| formula | symmetry | system | functional | remark | result |
|---|---|---|---|---|---|
| Co₂HfIn | P4/mmm | - | r2SCAN | - | E_form -0.21 eV/atom |
| monoclinic NaS₂Sb | - | Sn on the Sb site (SnSb) | r2SCAN with HSE06 band edges | further charges may be stable | number of singly occupied orbitals in the 0 charge state 1; number of singly occupied orbitals in the -1 charge state 0.00 |
| As₂Bi₂Ca₅ | Cmce | - | HSE06 | - | calculated VBM–CBM gap 0.00 eV |
| RuV₃ | Cmcm | - | PET-MAD-S 1.6 (machine-learned potential) | - | E_form -0.31 eV/atom |